IrMoTa2 in Fm-3m, #225; r2SCAN; unit cell volume (16 atoms) 260.2 Å³
AlInSc2N4 in P4/mmm, #123; PBEsol; unit cell volume 87.91 Å³; number of formula units Z 1
NaZnN in I4/mmm; r2SCAN+rVV10; unit cell volume (Z = 8) 402.2 Å³
CaScSb in P4/nmm; r2SCAN; unit cell volume (Z = 2) 163.1 Å³; volume per atom 27.18 Å³
InZn2 in Cmcm, #63; LDA; unit cell volume 207.5 Å³; number of atoms in the cell 12
MoGa31Sb24As8 in Cm; r2SCAN+rVV10; unit cell volume 3446 Å³; number of formula units Z 2
Al10WTi in P312, #149; HSE06; unit cell volume 187.3 Å³; number of formula units Z 1; volume per atom 15.61 Å³
KSc2HfTaN5 in R3m; r2SCAN+rVV10; unit cell volume (hexagonal axes, 30 atoms) 369.6 Å³; volume per atom 12.32 Å³
SrAu2Sn2 in C2/m; r2SCAN; unit cell volume 255.3 Å³; number of atoms in the cell 10; volume per atom 25.53 Å³
Mg2SSe in P3m1, #156; PET-OMAD-S (machine-learned potential); unit cell volume 97.09 Å³; number of formula units Z 1; volume per atom 24.27 Å³
TaNaSeS in P6_3mc, #186; r2SCAN+rVV10; unit cell volume 149.1 Å³; number of formula units Z 2
TaNb4 in I4/m; PBEsol; unit cell volume 175.3 Å³; number of formula units Z 2
InPt2U2 in P4/mbm, #127; r2SCAN (remark: not the ground state; doubtful); unit cell volume 225.6 Å³; number of formula units Z 2; volume per atom 22.56 Å³
Th2HgN2 in I4/mmm, #139; PBE; unit cell volume (Z = 2) 219.3 Å³
WZr5 in C2/m, #12; HISS; unit cell volume (12 atoms) 268.2 Å³
CrTi3Te6 in R-3, #148; PBEsol; unit cell volume (hexagonal axes) 697.3 Å³; number of atoms in the cell 30; volume per atom 23.24 Å³
InTi2 in P6_3/mmc, #194; PBEsol; unit cell volume 107.3 Å³; number of atoms in the cell 6
BeAu in Pm-3m, #221; r2SCAN; unit cell volume 25.56 Å³; number of formula units Z 1
CrNa2O4 in Cmcm, #63; PBEsol; unit cell volume (28 atoms) 383.4 Å³
AlGa2As3 in P3m1, #156; PBE; unit cell volume 143.1 Å³; number of atoms in the cell 6; volume per atom 23.85 Å³
Pb4AgO4Cl in P4/n, #85; r2SCAN+rVV10; unit cell volume 415.8 Å³; number of formula units Z 2; volume per atom 20.79 Å³
delta-Al3Ni2; r2SCAN; unit cell volume (Z = 1) 67.59 Å³
Li2CdSn in Fm-3m; PBEsol; unit cell volume 289.4 Å³; number of formula units Z 4
ZnCs2SiS4 in Imm2, #44; HSE06; unit cell volume (16 atoms) 510.6 Å³
W2N in P6_3/mmc, #194; r2SCAN; unit cell volume (6 atoms) 72.66 Å³
Al4NiRu4Ge in Cm, #8; HSE06; unit cell volume (Z = 2) 257.1 Å³; volume per atom 12.86 Å³
Pt5Mn3 in P4/mmm, #123; PBEsol (remark: not the ground state); unit cell volume (Z = 1) 114.9 Å³; volume per atom 14.36 Å³
MoHg11Te4S8 in P1, #1; r2SCAN+rVV10; unit cell volume 677.8 Å³; number of atoms in the cell 24
hexagonal CdS; PBE; unit cell volume 104.4 Å³; number of formula units Z 2; volume per atom 26.11 Å³
ZrU3N4S2 in P-3m1, #164; r2SCAN; unit cell volume 329.6 Å³; number of atoms in the cell 20
AuAgCs2Te2 in P-6m2, #187; r2SCAN50; unit cell volume (6 atoms) 218.9 Å³
AlScCd4O7 in P6_3/mmc, #194; PBEsol; unit cell volume 358.3 Å³; number of formula units Z 2